MnW2Se2S4(100) surface (space group Pc), terminated by Se over Mn, from the bulk band edges / HSE06 / surface ionization energy 4.94 eV
CaY2Te4(111) surface (space group P2/m) / r2SCAN / surface ionization energy 5.24 eV
Mg5NiO6(131) surface (space group C2/m), terminated by Mg5NiO6 over Mg5NiO6, from the bulk band edges / HSE06 / surface ionization energy 5.78 eV
CaGa2O4 (calcium gallate) (space group Pnma), (130) face / r2SCAN / surface ionization energy 6.13 eV
CuInGa4Se8(001) surface (space group P-42m), terminated by a half layer of Cu over 2 Se, from the bulk band edges / HSE06 / surface ionization energy 5.79 eV
MgV3O7(110) surface (space group Pnma), terminated by O over V and 2 O, from the bulk band edges / r²SCAN+U / surface ionization energy 6.24 eV
Ba3Sc(CO3)F7(110) surface (space group Cmcm), terminated by Ba over 3 F, from the bulk band edges / r2SCAN / surface ionization energy 5.73 eV
SrAs2O6 (space group P63/mcm), (10-11) surface, ending in O over O and As, from the bulk band edges / HSE06 / surface ionization energy 9.03 eV
57R-silicon carbide(01-12) surface, terminated by SiC (out of Si4C4) over a half layer of Si4C4, a half layer of Si4C4, Si2C2 (out of Si3C3), Si4C3 (out of Si4C4) and Si4C4, from the bulk band edges / r2SCAN / surface ionization energy 5.96 eV [experiment: SiC (phase not stated): surface ionisation energy = 6.46 eV (p-type; sum of electron affinity and band gap)]
SrHf(BO3)2(01-12) surface (space group R-3) / r2SCAN / surface ionization energy 7.52 eV
Sr2MnWO6(001) surface (space group P21/c), terminated by 2 O over MnW, from the bulk band edges / HSE06 / surface ionization energy 5.82 eV
MoO2(NO3)2 (space group P21/c), (001) surface, ending in O over N, from the bulk band edges / HSE06 / surface ionization energy 9.45 eV
AgBS2(001) surface (space group C2/c), t_film = 11.6 Å / HSEsol / surface ionization energy 6.62 eV
Ca2VO3(10-12) surface (space group P-3m1) / r²SCAN+U+rVV10 / surface ionization energy 1.97 eV
SrNi2(PO4)2(010) surface (space group P-1), terminated by NiO over O, O, P and O, from the bulk band edges / HSE06 / surface ionization energy 7.62 eV
ZrGe2O6(11-20) surface (space group P-31m), t_film = 9.8 Å / r²SCAN+rVV10 / surface ionization energy 7.88 eV
Ca3Al2P4 (space group C2/c), (110) surface, ending in AlP over Ca, from the bulk band edges / r2SCAN / surface ionization energy 4.11 eV
InGaBr4(010) surface (space group P2/c), terminated by In over 2 Br and 4 Br, from the bulk band edges / HSE06 / surface ionization energy 6.12 eV
orthorhombic dicalcium germanide(001) surface, terminated by Ca over Ge, from the bulk band edges / HSE06 / surface ionization energy 2.65 eV
Ge7Si25 (space group P1), (001) surface, ending in GeSi3 over GeSi3 and 4 Si, from the bulk band edges / r2SCAN / surface ionization energy 4.98 eV
Mg2Si3O8(110) surface (space group C2/m), t_film = 4.7 Å / PBEsol / surface ionization energy 7.76 eV
VO (vanadium monoxide) (space group Pmmn), (121) face, terminated by VO over VO, from the bulk band edges / r²SCAN+U / surface ionization energy 2.79 eV
KHSeO3 (potassium hydrogen selenite) (space group P-1), (001) face, t_film = 11.7 Å / HISS / surface ionization energy 6.77 eV
Sc2Zr2O7(010) surface (space group C2/m), t_film = 4.4 Å / r2SCAN / surface ionization energy 6.26 eV
Sr4As2Te(100) surface (space group Fd-3m), terminated by a half layer of Te over 2 Sr, from the bulk band edges / r²SCAN+rVV10 / surface ionization energy 3.95 eV
GaAlSb2 (space group R3m), (11-20) surface / r2SCAN / surface ionization energy 4.88 eV
C8H24Cl4N2Pb(110) surface (space group Cmc21), terminated by a half layer of H over H (out of 3 H), H (out of H2Cl), C, C (out of CCl), a half layer of H, H, a half layer of H, a half layer of H, C, Cl (out of CCl), C, H, HCl (out of H2Cl), 2 H (out of 3 H), a half layer of H and Pb, from the bulk band edges / r²SCAN+rVV10 / surface ionization energy 5.81 eV
SnS (tin monosulfide) (space group Cmc21), (150) face, terminated by S over Sn and S, from the bulk band edges / r²SCAN+rVV10 / surface ionization energy 5.20 eV [experiment: SnS (Pnma): surface ionisation energy = 4.71 eV (single crystal, 300 K, XPS)]
Te3SeO8(101) surface (space group P-1), terminated by Te over O, from the bulk band edges / r²SCAN+rVV10 / surface ionization energy 6.13 eV
In2F3 (space group C2/m), (20-1) surface, ending in F over In, from the bulk band edges / HSE06 / surface ionization energy 5.20 eV
pyrochlore Nd2Pt2O7(100) surface, terminated by a half layer of Nd2Pt2 over O, from the bulk band edges / HSE06 (remark: 4f levels left out) / surface ionization energy 4.02 eV
TiSn7O16(010) surface (space group Immm), terminated by 4 O over TiSn7O8, from the bulk band edges / r2SCAN / surface ionization energy 7.93 eV